Q: What does r2SCAN+rVV10 give for a (210)-oriented surface of In<sub>3</sub>AlSb<sub>4</sub> (space group P-43m) (top layer Sb, then InAl, from the bulk band edges)?
A: The E<sub>vac</sub> − E<sub>VBM</sub> is 4.5 eV.

Q: What does r2SCAN+rVV10 give for VCr<sub>3</sub>S<sub>6</sub> (space group R-3) (remark: not the ground state)?
A: The electron band mass is 1.66 m0.

Task: estimate the r2SCAN with spin–orbit coupling result for MnReF<sub>6</sub> (space group R-3).
Answer: magnetocrystalline anisotropy constant -3.54 MJ/m³, MCA energy -1.3 meV per magnetic atom and spin-only saturation magnetization μ₀M_s 0.21 T

Q: What does DFT (r2SCAN) give for Co<sub>4</sub>Al<sub>3</sub>Si (space group P4/mmm)?
A: The unscreened Drude plasma energy is 4.60 eV, the percentage of solar radiation absorbed by an opaque slab is 49 %, the daylight transmittance of a 10 nm film is 34 % and the average interband contribution to Im(ε) in the 800–2500 nm range is 17.

Task: estimate the hybrid DFT (HSE06) result for Tm<sub>2</sub>Hf<sub>2</sub>O<sub>7</sub> (space group P1).
Answer: high-frequency dielectric constant 3.96, minimum optical phonon frequency at q = 0 46 cm^-1 and frequency of the highest optical mode at the Γ point (LO–TO splitting included) 833 cm^-1

Task: estimate the r2SCAN with spin–orbit coupling result for p-type conduction in Rb<sub>2</sub>PaF<sub>7</sub> (space group C2/c) (remark: The holes are so heavy that they may hop rather than move in bands, which the calculation assumes).
Answer: maximum power factor per unit relaxation time (PF/τ) at room temperature 2.9 ×10¹⁰ W/(m K² s), maximum power factor per unit relaxation time (PF/τ) at 600 K 2.7 ×10¹⁰ W/(m K² s) and maximum power factor per unit relaxation time (PF/τ) at 900 K 2.6 ×10¹⁰ W/(m K² s)

Q: What does r2SCAN+rVV10 give for zinc gallate (111) with a dititanium oxide (0001) overlayer (remark: this method failed a lab check: work of separation)?
A: The work of separation is 3.68 J/m^2.

Task: estimate the r2SCAN with HSE06 band edges result for As vacancy in Zn2Ge2AsP3 (space group C2) (remark: further charges may be stable).
Answer: zero-phonon energy for electron capture at a centre of charge 0 1.14 eV, lattice relaxation energy for electron capture by the 0 charge state 0.23 eV, mean phonon energy E<sub>ph</sub> for capture of an electron by the 0 charge state 27 meV, Huang–Rhys factor S (lower bound, electron capture, q = 0) 8.6, classical energy barrier to non-radiative electron capture by the defect in charge state 0 0.90 eV and PL band maximum ħω_max for radiative capture of a CBM electron in charge state 0 0.91 eV

Q: What does DFT (r2SCAN) give for Ba2MgAu4Al3 (space group P-4m2)?
A: The 5d-projected local density of states at the Fermi level per eV per barium atom is 1.00, the 5d-projected local density of states at the Fermi level per eV per gold atom is 0.11 and the 3p-projected local density of states at the Fermi level per eV per aluminum atom is 1.07.

Task: estimate the DFT (r2SCAN) result for FeRh<sub>5</sub>Ga<sub>4</sub> (space group P4/mmm) (remark: metallic, and in good metals electrons carry most of the heat).
Answer: ratio of bulk to shear moduli (K/G) 2.59, P-wave velocity V<sub>P</sub> 5.55 km/s, transverse elastic wave velocity v<sub>t</sub> 2.80 km/s, mean sound velocity v<sub>m</sub> 3.14 km/s, T<sub>D</sub> 393 K and minimum lattice thermal conductivity 1.1 W/m·K

Q: What does DFT (PBEsol) give for Au<sub>8</sub>InSn<sub>2</sub> (space group C2/m)?
A: The formation energy from the elements is -0.1 eV/atom.

Task: estimate the DFT (r2SCAN) result for TbNiGe<sub>3</sub> (space group Cmmm).
Answer: Ge 4p orbital occupancy per atom 2.8 and germanium 4p band centre (filled states only, Fermi level at zero) -3.73 eV

Q: What does DFT (r2SCAN) give for Co<sub>3</sub>Te<sub>2</sub>Se<sub>2</sub> (space group C2/m)?
A: The elastic stiffness constant C<sub>11</sub> is 133 GPa, the elastic stiffness constant C<sub>12</sub> is 56.8 GPa, the elastic stiffness constant C<sub>13</sub> is 34.1 GPa, the elastic stiffness constant C<sub>22</sub> is 165 GPa, the elastic stiffness constant C<sub>23</sub> is 47.5 GPa and the elastic stiffness constant C<sub>33</sub> is 119 GPa.

Q: What does r2SCAN+rVV10 give for TiSTe (space group P-3m1)?
A: The calculated electronic band gap is 0.0 eV.

Task: estimate the r2SCAN+U and HSE06 result for Mg<sub>4</sub>W<sub>2</sub>O<sub>9</sub> (space group C2/c).
Answer: total (electronic + ionic) dielectric constant 12

Q: What does r2SCAN+U give for MnVF<sub>5</sub> (space group C2/c)?
A: The average self-force constant of Mn is 150 N/m, the average self-force constant of V is 412 N/m and the average self-force constant of F is 124 N/m.

Task: estimate the DFT (r2SCAN) result for PtIn<sub>6</sub>Si<sub>2</sub>O<sub>9</sub> (space group Fm-3m) (T/K = 600).
Answer: frequency at 50% cumulative lattice thermal conductivity for 100 nm grains 49 cm^-1 and frequency at 90% cumulative lattice thermal conductivity for 100 nm grains 228 cm^-1

Task: estimate the DFT (r2SCAN) result for Sr<sub>2</sub>CaWN<sub>4</sub> (space group Pmn2<sub>1</sub>) (remark: signs depend on the cell's orientation).
Answer: r33 Pockels coefficient 3.64 pm/V, r13 Pockels coefficient -1.84 pm/V, r23 Pockels coefficient -1.84 pm/V, r51 Pockels coefficient -1.28 pm/V and r42 Pockels coefficient -0.99 pm/V

Q: What does r2SCAN+rVV10 give for a (100)-oriented surface of ZnCr<sub>2</sub>Te<sub>4</sub> (space group Fd-3m) (top layer Zn, then 2 Te)?
A: The work function is 4.8 eV.

Q: What does hybrid DFT (HSE06) give for BSi2As (space group I-42d) (+1.5% biaxial strain in the (001) plane, other dimensions held)?
A: The calculated minimum vertical band gap is 0.675 eV, the strain energy E<sub>s</sub> is 6.180 meV per atom and the mean in-plane normal stress in the tension-positive convention is 4.011 GPa.

Q: What does DFT (r2SCAN) give for Fe<sub>5</sub>Zn<sub>2</sub>B<sub>2</sub> (space group Cmce)?
A: The nearest-neighbour spacing d(B–B) is 1.79 Å, the NN Fe–B separation is 2.11 Å and the NN Fe–Zn separation is 2.52 Å.

Q: What does OFR2 give for super-Cmcm InSb?
A: The DOS near E<sub>F</sub> (about ±0.4 eV) is 0.341 states/eV per atom.

Task: estimate the DFT (r2SCAN) result for Sr<sub>3</sub>Zn<sub>2</sub>Sn<sub>3</sub> (space group Cmcm).
Answer: average volume of strontium atoms by Bader partitioning 21.4 Å³, average volume of zinc atoms by Bader partitioning 22.8 Å³ and average volume of tin atoms by Bader partitioning 39.1 Å³

Task: estimate the DFT (r2SCAN) result for BaPt<sub>2</sub>SbAs (space group P2<sub>1</sub>/m).
Answer: crystallographic density D<sub>x</sub> 10.6 g/cm^3

Task: estimate the hybrid DFT (HSE06) result for CaRh<sub>2</sub>GaSi (space group I4mm) (under 5 GPa pressure).
Answer: lowest optical-branch frequency at the BZ center (negative for an imaginary mode) 165.6 cm^-1

Task: estimate the rVV10 result for NbMoSe<sub>3</sub>Te (space group P3m1).
Answer: lowest optical-branch frequency at the BZ center (negative for an imaginary mode) 20.54 cm^-1

Task: estimate the DFT (r2SCAN) result for Rh2Pt2Cu3 (space group C2/m) (on the lattice of Co2Pt2Cu3).
Answer: DOS near E<sub>F</sub> (about ±0.2 eV) 0.952 states/eV per atom

Q: What does r2SCAN shifted to the HSE06 gap give for KNaGa<sub>2</sub>H<sub>8</sub> (space group R-3m)?
A: The energy at which direct absorption first reaches 1 per micrometre is 6.30 eV, the calculated offset of the absorption onset above the band gap is 0.72 eV, the energy at which direct absorption first reaches 10 per micrometre is 6.58 eV, the direct-transition absorption coefficient α(589 nm) is 0.00 per μm and the ideal solar conversion efficiency of a 0.5 micron thick PV cell without phonon-assisted absorption is 0.0 %.

Task: estimate the DFT (r2SCAN) result for Zr<sub>3</sub>Fe<sub>3</sub>N (space group Fd-3m).
Answer: m(Zr) -0.23 μB

Q: What does DFT (r2SCAN) give for Hf2PTe (space group P63/mmc)?
A: The R(450 nm) is 35 %, the R(550 nm) is 38 %, the R(633 nm) is 47 % and the R(650 nm) is 49 %.

Q: What does r2SCAN+rVV10 give for Ac<sub>2</sub>SiI<sub>2</sub> (space group R-3m)?
A: The calculated monolayer bandgap E<sub>g</sub> is 0.63 eV and the calculated single-layer band gap including spin-orbit interaction is 0.54 eV.

Task: estimate the PBEsol+SOC result for MnFe5Al6 (space group P4/mmm).
Answer: magnetic moment per atom 0.4 μB per atom